DFT results

At the DFT-r2SCAN level, SrY2O4 (space group Fd-3m) shows a volume of the unit cell of 935.3 Å³, a number of atoms in the cell of 56 and a volume per atom of 16.70 Å³.
At the PBE+D3(BJ) level, LaAsI₆ (space group R3) shows a volume of the unit cell (hexagonal axes) of 982.5 Å³ and a number of formula units Z of 3.
According to DFT-HSE06, Sn₂Cu₂Ba₃Se₈ (space group I-42d) has a volume of the unit cell of 3562 Å³, a number of atoms in the cell of 120 and a volume per atom of 29.68 Å³.
According to DFT-PBE, HfLi₂O₃ (space group C2/c) has a volume of the unit cell (24 atoms) of 243.6 Å³.
At the DFT-PBEsol level, MnAg₃Sc₃Se₈ (space group R-3m) shows a volume of the unit cell (hexagonal axes) of 983.5 Å³ and a number of formula units Z of 3.
At the WC level, AuPd₅Sb (space group P4/mmm) shows a volume of the unit cell of 118.1 Å³ and a number of atoms in the cell of 7.
According to MACE-MPA-0 (machine-learned potential), AlGa₄As₅ (space group I-4) has a volume of the unit cell of 471.6 Å³, a number of formula units Z of 2 and a volume per atom of 23.58 Å³.
According to DFT-r2SCAN, Fr3TeSe (space group P-6) has a volume of the unit cell of 514.0 Å³ and a number of atoms in the cell of 10.
At the DFT-r2SCAN level, PdCu3 (space group I4/mmm) shows a volume of the unit cell of 99.12 Å³ and a number of formula units Z of 2.
At the DFT-r2SCAN level, AuTi₂HfN (space group P4/mmm) shows a volume of the unit cell (Z = 1) of 74.90 Å³.
According to DFT-r2SCAN, IrTl₂LiO₆ (space group C2/m) has a volume of the unit cell (Z = 2) of 239.8 Å³.
According to GFN1-xTB (tight binding), Al₂GaP₃ (space group P3m1) has a volume of the unit cell (Z = 1) of 130.6 Å³ and a volume per atom of 21.76 Å³.
At the DFT (LDA) level, WTi₂ (space group I4/mmm) shows a volume of the unit cell (6 atoms) of 93.22 Å³ and a volume per atom of 15.54 Å³.
According to DFT-PBEsol, RhB (space group P63/mmc) has a volume of the unit cell (4 atoms) of 39.86 Å³ and a volume per atom of 9.966 Å³.
According to DFT-r2SCAN, ZrOsH3 (space group Cmcm) has a volume of the unit cell (20 atoms) of 179.8 Å³.
At the r2SCAN+rVV10 level, TiBiNaO₄ (space group Pca2₁) shows a volume of the unit cell (Z = 4) of 367.1 Å³.